Calculations on TlCrO2Cl2 (Pmm2) with r2SCAN+rVV10 yield a magnetic moment per atom of 0.50 Bohr magnetons per atom.

Calculations on HfTi6Sn (Amm2) with DFT-r2SCAN yield a Fermi-level density of states g(EF) in the presence of SOC of 0.76 per eV per atom.

Calculations on Ba2Sr2Pd (P4/mmm) with DFT-r2SCAN yield a density of states at the Fermi energy of 0.78 per eV per atom.

Calculations on CaLaRhPt (Amm2) with DFT-r2SCAN yield a second-order elastic constant C11 of 108 GPa, a second-order elastic constant C12 of 60.6 GPa, a second-order elastic constant C13 of 68.0 GPa, a second-order elastic constant C22 of 106 GPa, a second-order elastic constant C23 of 51.6 GPa and a second-order elastic constant C33 of 111 GPa.